r²SCAN run on UCd2P2O10 [C2/m, No. 12] finished: hole mass (harmonic mean over directions) = 1.670 m_e, shear modulus (Hill average) = 37.47 GPa, Young's modulus (Hill average) = 96.45 GPa, Poisson's ratio (Hill average) = 0.287, longitudinal speed of sound in a polycrystal = 4.869 km/s
PBEsol run on zincblende AlN, +1.5% [110]/[001] shear strain finished: hole mass (harmonic mean over directions) = 0.653 m_e, energy relative to the unstrained cell = 1.329 meV/atom, shear stress = 2.705 GPa
r²SCAN run on SrCaFeN2 [C2/m, No. 12], -1.5% [100] uniaxial strain finished: hole mass (harmonic mean over directions) = 2.068 m_e, largest spin moment on one atom = 2.821 μB, energy relative to the unstrained cell = 0.556 meV/atom, uniaxial stress, positive in tension = -0.529 GPa
optB88-vdW run on KAlSiO4 [I-4, No. 82], -1.5% equibiaxial strain in (001) finished: hole mass (harmonic mean over directions) = 2.411 m_e
MS0 run on LiLuS2 [I41/amd, No. 141] finished: hole mass (harmonic mean over directions) = 0.577 m_e
r²SCAN run on AgZn2AlS2O2 [Fmm2] finished: hole mass (harmonic mean over directions) = 0.691 m_e, highest zone-centre vibration of the computed cell = 716.2 cm⁻¹, energy of mixing from AgZn2AlS4 and AgZn2AlO4 in the I-42m structure = 64.82 meV/atom
r²SCAN run on Ca6HfS8 [Fm-3m, No. 225] finished: hole mass (harmonic mean over directions) = 0.675 m_e
LDA run on La2TiN2S2 [I4/mmm, No. 139] (remark: doubtful: the gap is so narrow that the bands may be inverted) finished: hole mass (harmonic mean over directions) = 0.234 m_e
mBEEF run on NaAlMo2O8 [P-3m1, No. 164] finished: hole mass (harmonic mean over directions) = 2.650 m_e
r²SCAN run on Ba3Ca3Bi2SbH3 [R32] finished: hole mass (harmonic mean over directions) = 0.845 m_e, highest zone-centre vibration of the computed cell = 770.8 cm⁻¹, energy of mixing from BaCaBiH and BaCaSbH in the P-6m2 structure = 0.452 meV/atom
GLLB-SC run on Li8SnSiO8 [Amm2] (remark: doubtful) finished: hole mass (harmonic mean over directions) = 2.748 m_e
TASK run on Ge3Si3N8 [C2, No. 5] (remark: doubtful) finished: hole mass (harmonic mean over directions) = 1.461 m_e
r²SCAN run on Ba3As2P [P-62m, No. 189] finished: hole mass (harmonic mean over directions) = 0.772 m_e
optB88-vdW run on Hf4N4AtBr3 [Fmm2] finished: hole mass (harmonic mean over directions) = 0.568 m_e
BEEF-vdW run on SrCaAuP [F-43m, No. 216] finished: hole mass (harmonic mean over directions) = 0.177 m_e, shear modulus (Hill average) = 22.17 GPa, Young's modulus (Hill average) = 57.13 GPa, elastic constant C11 = 108.4 GPa, elastic constant C12 = 13.32 GPa
r²SCAN run on Sr2NH [Fd-3m] finished: hole mass (harmonic mean over directions) = 4.405 m_e